Cr2TaBC in Pmc21
functional: DFT-PBEsol
cell volume V (Z = 2): 100.1 Å³

AuCu3In2 in P-6m2
functional: DFT-PBEsol
cell volume V: 96.42 Å³
number of atoms in the cell: 6
volume per atom: 16.07 Å³

Ga2MgGeN4 in Pmm2
functional: DFT-HSE06
cell volume V (Z = 1): 92.70 Å³
volume per atom: 11.59 Å³

NiCaSi3 in P4mm
functional: DFT-r2SCAN
cell volume V: 80.80 Å³
number of atoms in the cell: 5

Sn3CuHf5 in P63/mcm
functional: PET-OMat-S (machine-learned potential)
cell volume V: 370.7 Å³
number of formula units Z: 2
volume per atom: 20.59 Å³

BaNiF6 in R-3m
functional: DFT-r2SCAN
cell volume V (hexagonal axes, Z = 3): 321.9 Å³

rosiaite-type lead metaantimonate
functional: DFT-PBEsol
cell volume V (Z = 1): 131.3 Å³
volume per atom: 14.59 Å³

RuTa in Cmmm
functional: DFT-r2SCAN
cell volume V (Z = 4): 125.8 Å³
volume per atom: 15.73 Å³

B5P3AsSb in R3m
functional: DFT-HSE06
cell volume V (hexagonal axes): 395.6 Å³
number of formula units Z: 3
volume per atom: 13.19 Å³

Sn3Cd4GeAs8 in C2
functional: MS-PBEl
cell volume V: 897.4 Å³
number of formula units Z: 2
volume per atom: 28.05 Å³

Nb3As3IBr2 in Cm
functional: DFT-PBE
cell volume V: 430.1 Å³
number of formula units Z: 2

IrBi2O6 in P42/mnm
functional: DFT-r2SCAN
cell volume V (Z = 2): 253.4 Å³

PtHfS4 in C2/m
functional: PBE+D3(BJ)
cell volume V (12 atoms): 241.7 Å³
volume per atom: 20.14 Å³

D022 vanadium trialuminide
functional: rSCAN
cell volume V (8 atoms): 115.2 Å³

AgLi5O4 in C2/m
functional: DFT-r2SCAN
cell volume V (Z = 4): 368.0 Å³

zirconium orthogermanate in I41/a
functional: r2SCAN+rVV10
cell volume V (24 atoms): 249.8 Å³